First-principles data

With SevenNet-0 (machine-learned potential), we obtain for AlGaO3 (R3c) a unit cell volume (hexagonal axes) of 280.6 Å³ and a number of formula units Z of 6.

Calculations on HT-TiPtGe with PET-OMat-S (machine-learned potential) yield a unit cell volume (12 atoms) of 190.2 Å³.

Calculations on Al2SiS (I-42d) with r2SCAN meta-GGA yield a volume of the conventional unit cell (Z = 4) of 346.4 Å³.

Calculations on Au2GeTe2Se (Cmc21) with r²SCAN+rVV10 yield a unit cell volume (24 atoms) of 674.9 Å³.

With DFT (PBEsol), we obtain for ordered AlP0.5As0.5 (P3m1) a unit-cell volume of 86.48 Å³, a number of atoms in the cell of 4 and a volume per atom of 21.62 Å³.

Calculations on CoSbS4 (C2/m) with rVV10 yield a volume of the conventional unit cell (Z = 2) of 242.2 Å³.

With r²SCAN+rVV10, we obtain for ScF3 (P6/mmm) a unit cell volume of 212.8 Å³ and a number of atoms in the cell of 12.

Calculations on IrSi2 (Fm-3m) with vdW-DF2 yield a unit cell volume (Z = 4) of 202.5 Å³ and a volume per atom of 16.87 Å³.

With DFT (PBEsol), we obtain for Ba3SrO3 (R3m) a conventional cell volume (hexagonal axes) of 616.3 Å³ and a number of atoms in the cell of 21.

Calculations on La3LuO6 (Cm) with r2SCAN meta-GGA yield a unit-cell volume of 311.4 Å³ and a number of formula units Z of 2.

Calculations on V3MoN4 (Fmm2) with r2SCAN meta-GGA yield a volume of the unit cell (Z = 4) of 284.5 Å³ and a volume per atom of 8.890 Å³.

Calculations on YSeF (P4/nmm) with r2SCAN meta-GGA yield a volume of the conventional unit cell (6 atoms) of 106.3 Å³.

Calculations on Gd3FeO6 (Cmc21) with HSE06 hybrid DFT yield a unit-cell volume of 556.8 Å³, a number of atoms in the cell of 40 and a volume per atom of 13.92 Å³.

With r²SCAN+rVV10, we obtain for Ga2PSe (P3m1) a unit cell volume (Z = 2) of 178.0 Å³.

With r2SCAN meta-GGA, we obtain for SnGe2Si2 (C2/m) a cell volume of 474.9 Å³, a number of formula units Z of 4 and a volume per atom of 23.75 Å³.

Calculations on Fe2Co2Al7 (C2/m) with r2SCAN meta-GGA yield a cell volume of 291.1 Å³ and a number of formula units Z of 2.

With r2SCAN meta-GGA, we obtain for Ca2NbN3 (C2/c) a unit cell volume (Z = 4) of 370.7 Å³.

With PET-OMAD-S (machine-learned potential), we obtain for Sr2TiAlO6 (Fm-3m) a cell volume V of 452.6 Å³ and a number of atoms in the cell of 40.

Calculations on ordered CsSe1.5S0.5 (P2_1/c) with r²SCAN+rVV10 yield a cell volume V (24 atoms) of 877.9 Å³.

With DFT-LDA, we obtain for Ba2YInTe5 (Cmc2_1) a volume of the unit cell (Z = 4) of 1215 Å³.

Calculations on Zn4Hf4Bi3Sb (I4mm) with DFT (PBEsol) yield a unit cell volume of 513.2 Å³, a number of atoms in the cell of 24 and a volume per atom of 21.38 Å³.

With WC, we obtain for Mg2Pb3S3Se2 (R-3m) a unit cell volume (hexagonal axes) of 705.2 Å³, a number of formula units Z of 3 and a volume per atom of 23.51 Å³.

With DFT-LDA, we obtain for BaSO4 (I4_1/amd) a unit cell volume of 369.5 Å³ and a number of formula units Z of 4.

Calculations on K4AsF (R-3m) with DFT (PBE) yield a cell volume V (hexagonal axes, 18 atoms) of 574.6 Å³.